monoclinic HfZrSeS₅ in Pm, #6 was studied in r²SCAN+D3(BJ), where its unit cell volume (8 atoms) equals 169.1 Å³.
hexagonal Na₃As in P6₃/mmc, #194 was studied in r²SCAN+rVV10, where its unit cell volume equals 195.1 Å³ and its number of atoms in the cell equals 8.
orthorhombic BaSrAu₄ in Immm, #71 was studied in r²SCAN, where its volume of the unit cell (12 atoms) equals 323.3 Å³ and its volume per atom equals 26.94 Å³.
tetragonal La₂CuGaAl₆ in P4mm, #99 was studied in r²SCAN, where its cell volume V equals 201.0 Å³ and its number of atoms in the cell equals 10.
orthorhombic CoPt in Imm2, #44 was studied in MACE-MPA-0 (machine-learned potential), where its unit cell volume (Z = 8) equals 216.8 Å³.
Within GGA-PBEsol, rock-salt NaF in Fm-3m is found to have a unit cell volume (Z = 4) of 99.18 Å³ and a volume per atom of 12.40 Å³.
Within r²SCAN, monoclinic CdAsP in C2, #5 is found to have a conventional cell volume of 286.3 Å³ and a number of atoms in the cell of 12.
Within r²SCAN, ZrTi3B2S2 in P3m1 is found to have a unit-cell volume of 112.9 Å³ and a number of atoms in the cell of 8.
Within r²SCAN, orthorhombic WMoRuCo in Pmm2, #25 is found to have a unit cell volume (4 atoms) of 55.38 Å³.
FeSi-type MnSi was studied in r²SCAN, where its cell volume equals 94.72 Å³, its number of atoms in the cell equals 8 and its volume per atom equals 11.84 Å³.
Within LDA, Ti3Mo3Ge2Si in P-62m is found to have a conventional cell volume (Z = 1) of 133.7 Å³.
monoclinic Au₂Sb₂TeSe in Cc, #9 was studied in r²SCAN+rVV10, where its unit cell volume (24 atoms) equals 624.7 Å³.
rhombohedral In₂Ga₂NAs₃ in R3m, #160 was studied in PET-OMat-S (machine-learned potential), where its conventional cell volume (hexagonal axes, Z = 3) equals 554.9 Å³ and its volume per atom equals 23.12 Å³.
Within r²SCAN0, rhombohedral ScInF₆ in R-3, #148 is found to have a unit cell volume (hexagonal axes, Z = 3) of 380.9 Å³.
orthorhombic GeSb₂Se₂Te₂ in Imm2, #44 was studied in GGA-PBE, where its volume of the unit cell equals 428.4 Å³ and its number of atoms in the cell equals 14.
Within r²SCAN, Sc2FeRu3C2P2 in Cm is found to have a unit cell volume (20 atoms) of 264.8 Å³.
Within r²SCAN, Ba5P4 in Cmce is found to have a unit cell volume (Z = 4) of 1182 Å³.
monoclinic BaTa₂O₆ in C2/m, #12 was studied in HSE, where its cell volume (Z = 2) equals 282.7 Å³.
Sr2PdAgP2 in P-6m2 was studied in PET-OMat-S (machine-learned potential), where its unit cell volume (Z = 1) equals 138.7 Å³.
hexagonal LiZnSi in P-6m2, #187 was studied in r²SCAN+rVV10, where its unit cell volume (9 atoms) equals 135.6 Å³.
tetragonal SnS in P4/nmm, #129 was studied in LDA, where its unit cell volume (4 atoms) equals 92.98 Å³.
MgZn3S3Se in Cm was studied in PET-OMAD-S+D3(BJ) (machine-learned potential), where its cell volume V equals 323.0 Å³ and its number of atoms in the cell equals 16.
AlBr3 in P21/c was studied in r²SCAN, where its conventional cell volume (Z = 4) equals 568.2 Å³ and its volume per atom equals 35.51 Å³.
Within r²SCAN, orthorhombic Sc₂MgCo₂ in Immm, #71 is found to have a unit cell volume of 169.8 Å³ and a number of formula units Z of 2.
Within LDA, fluorite-type BaF₂ is found to have a volume of the conventional unit cell (Z = 4) of 220.9 Å³.
orthorhombic ScInZr₂C₄ in Cmmm, #65 was studied in GGA-PBEsol, where its cell volume V (Z = 2) equals 205.6 Å³ and its volume per atom equals 12.85 Å³.
Within PET-OMat-S (machine-learned potential), trigonal MnZnSeTe in P3m1, #156 (remark: not the ground state) is found to have a volume of the unit cell (4 atoms) of 88.51 Å³.
hexagonal TaMoN₂ in P-6m2, #187 was studied in GGA-PBE, where its cell volume (8 atoms) equals 83.76 Å³.
tetragonal HfPtPdCu in I-4m2, #119 was studied in PET-OMAD-S (machine-learned potential), where its unit-cell volume equals 120.7 Å³ and its number of atoms in the cell equals 8.
monoclinic La₂C₂Cl in C2/c, #15 was studied in r²SCAN+rVV10, where its unit cell volume equals 413.8 Å³ and its number of formula units Z equals 4.
Within r²SCAN, Ca2Fe3IrSi4 in P1 is found to have a unit cell volume (10 atoms) of 160.5 Å³.
Within r²SCAN, monoclinic Y₂GaAlO₆ in P2₁/c, #14 is found to have a unit-cell volume of 211.6 Å³ and a number of formula units Z of 2.